DFT results

DFT-r2SCAN gives Pt substituting for Pd (next to 2 Bi, 2 Mn and 8 Pd) in MnPd6Bi (P4/mmm) (1 in 24) a near-Fermi-level density of states (DOS, window half-width ≈ 0.4 eV) of 0.594 states/eV per atom, a spin polarisation near the Fermi level of -1.88 %, a cell spin magnetic moment of 19.68 Bohr magnetons and a largest on-site spin moment of 4.328 Bohr magnetons.
vdW-DF-C09 predicts that In3Rh2ScHf2 (Ama2, No. 40) has a near-Fermi-level density of states (DOS, window half-width ≈ 0.4 eV) of 0.543 states/eV per atom.
DFT-PBEsol gives Zn6Sr5 (Cmmm, No. 65) a near-Fermi-level density of states (DOS, window half-width ≈ 0.4 eV) of 0.842 states/eV per atom.
DFT-r2SCAN predicts that RuLa2Ca2 (P4/mmm, No. 123) has a near-Fermi-level density of states (DOS, window half-width ≈ 0.4 eV) of 0.907 states/eV per atom.
DFT-PBEsol predicts that In9Ag3SrBa2 (Fmm2, No. 42) has a near-Fermi-level density of states (DOS, window half-width ≈ 0.4 eV) of 0.431 states/eV per atom.
v2-sregTM gives a Ti atom occupying a vanadium lattice site (Ti_V) (site 3 of 3) in V3Ta2Hf2C7 (R3m, No. 160) (11.1% Ti-doped) a near-Fermi-level density of states (DOS, window half-width ≈ 0.4 eV) of 0.366 states/eV per atom.
DFT (LDA) predicts that Sn3LaP4 (Pm-3m, No. 221) (remark: doubtful) has a near-Fermi-level density of states (DOS, window half-width ≈ 0.4 eV) of 0.398 states/eV per atom.
DFT-PBEsol gives SnInCu (Fmm2, No. 42) a near-Fermi-level density of states (DOS, window half-width ≈ 0.4 eV) of 0.349 states/eV per atom and a configurational energy (P42/mmc ordering taken as zero) of 2.276 meV/atom.
HSE03 predicts that hexagonal Sb2Te (P-3m1) (remark: doubtful) has a near-Fermi-level density of states (DOS, window half-width ≈ 0.4 eV) of 0.120 states/eV per atom.
DFT-HSE06 predicts that Bi3Y3La3Te2Se (Cm, No. 8) has a near-Fermi-level density of states (DOS, window half-width ≈ 0.4 eV) of 0.389 states/eV per atom.
DFT-PBEsol predicts that a neutral Si-on-Au antisite (Si_Au) (next to 3 Au) in Au3Ba2Si (Pmm2, No. 25) (24-site supercell) has a near-Fermi-level density of states (DOS, window half-width ≈ 0.4 eV) of 0.555 states/eV per atom.
HISS gives Lu substituting for Sr in Sr2Cu3O5 (Cmmm) (1 in 8) a near-Fermi-level density of states (DOS, window half-width ≈ 0.4 eV) of 0.198 states/eV per atom.